First-principles data

According to SevenNet-0 (machine-learned potential), B2 TaRu in Pm-3m has a cell volume (2 atoms) of 32.19 Å³. At the HSE level, chalcopyrite ZnGeP2 shows a cell volume (Z = 4) of 321.6 Å³. According to AM05, Mn3HfP2 in I4mm, no. 107 has a cell volume (12 atoms) of 155.2 Å³. At the r²SCAN level, In6NP3As2 in Pm shows a cell volume (12 atoms) of 295.3 Å³.